DFT results

| Formula | Symmetry | Functional | Result |
|---|---|---|---|
| Cl6HgNaPa | P-31c | r2SCAN+rVV10 | cell volume V 657.4 Å³; number of formula units Z 2; volume per atom 36.52 Å³ |
| MgNbNi2 | Fm-3m | HISS | conventional cell volume 218.8 Å³; number of atoms in the cell 16; volume per atom 13.68 Å³ |
| NiVZr | Amm2 | r2SCAN | unit cell volume (24 atoms) 366.0 Å³ |
| Al4As7Ga4Sb | Pm | GFN1-xTB (tight binding) | cell volume (16 atoms) 375.1 Å³ |
| wurtzite zinc telluride | - | PET-OMat-S (machine-learned potential) | volume of the conventional unit cell 118.3 Å³; number of formula units Z 2 |
| H8Si9C4O15F6 | P1 | r2SCAN | volume of the unit cell 609.0 Å³; number of atoms in the cell 42; volume per atom 14.50 Å³ |
| B2CoMn2 | Cmmm | r2SCAN | unit cell volume 91.80 Å³; number of atoms in the cell 10; volume per atom 9.180 Å³ |
| AlCdInO4 | R3m | SevenNet-l3i5 (machine-learned potential) | cell volume (hexagonal axes) 267.2 Å³; number of formula units Z 3; volume per atom 12.73 Å³ |
| B2Ir5Mg2Mo | P4/mbm | r2SCAN | cell volume (Z = 2) 267.4 Å³; volume per atom 13.37 Å³ |
| C3NTa2W2 | Fmm2 | PET-MAD-S 1.6 (machine-learned potential) | volume of the unit cell (32 atoms) 347.0 Å³ |
| BaPdP | P63/mmc | PET-MAD-S 1.6 (machine-learned potential) | unit-cell volume (Z = 2) 145.6 Å³ |
| In2MoO6 | I-42m | PBEsol | unit cell volume (18 atoms) 231.8 Å³; volume per atom 12.88 Å³ |
| Cu4Pb4SSe4Te | P-1 | MACE-MPA-0 (machine-learned potential) | cell volume V (14 atoms) 342.6 Å³ |
| AsLa5Pb3 | P63/mcm | r2SCAN | conventional cell volume 601.9 Å³; number of formula units Z 2 |
| AlBGa2N4 | Cm | rVV10 | unit cell volume (Z = 2) 212.5 Å³ |
| vanadium arsenide | P63/mmc | PBEsol | unit cell volume 58.40 Å³; number of formula units Z 2 |
| Cu3InPd2 | P-62m | LDA | volume of the unit cell (6 atoms) 81.44 Å³ |
| Al4Nb3Ti | Pm | PET-OMAD-S (machine-learned potential) | cell volume V 130.5 Å³; number of atoms in the cell 8 |
| barium platinate | P63/mmc | r2SCAN | cell volume V (Z = 2) 153.1 Å³ |
| palladium diselenide | Pa-3 | SevenNet-0 (machine-learned potential) | volume of the unit cell 243.2 Å³; number of formula units Z 4 |
| VCo2Sn | Fm-3m | PBE | unit cell volume (Z = 4) 218.2 Å³; volume per atom 13.64 Å³ |
| Bi2Te3-type indium(III) telluride | - | r2SCAN+rVV10 | volume of the unit cell (hexagonal axes, Z = 3) 464.1 Å³ |
| Al7Mg | R-3m | LDA | cell volume (hexagonal axes, Z = 3) 393.8 Å³ |
| bcc vanadium | - | PBE | unit cell volume 26.92 Å³; number of atoms in the cell 2 |